DFT results

Task: estimate the r²SCAN result for double perovskite Ca2AlTaO6.
Answer: elastic constant (C46) 6.1 GPa

Q: What does r²SCAN give for BiBS3O12 (space group C2/c)?
A: The formation energy is -1.55 eV per atom.

Task: estimate the r²SCAN result for Ca2LaPt2 (space group P21/m).
Answer: formation energy -0.97 eV per atom

Q: What does r2SCAN+U+rVV10 give for hexagonal MoBr3 (space group #193) (absolute temperature 600 K)?
A: The frequency below which heat is carried in 100 nm grains (50%) is 49 cm-1 and the frequency below which heat is carried in 100 nm grains (90%) is 212 cm-1.

Task: estimate the r2SCAN+rVV10 and r2SCAN result for tetragonal Ga2AlSb3 (space group #119).
Answer: mean longitudinal polar phonon 31 meV

Task: estimate the r2SCAN with HSE06 band edges result for fluorine on the sulfur site (F_S) in monoclinic La5O2NS4 (space group #12) (site multiplicity 4, Wyckoff letter i, coordinates 0.34, 0, 0.76) (remark: further charges may be stable).
Answer: transition level below conduction band (+1/0) 0.04 eV

Q: What does r²SCAN give for monoclinic Cu5AgAl6 (space group #10)?
A: The colour CIELAB (L*) is 88, the colour CIELAB (a*) is 0.00, the colour CIELAB (b*) is -2 and the colour CIELAB (C*) is 2.

Task: estimate the r2SCAN with HSE06 band edges result for interstitial hydrogen (H_i) in marcasite FeS2 (space group #58).
Answer: zero phonon line (hole capture at charge -1) 1.18 eV, relaxation energy (hole capture at charge -1) 0.12 eV, emission peak if radiative (hole capture at charge -1) 1.07 eV and emission width at 300 K (hole capture at charge -1) 0.20 eV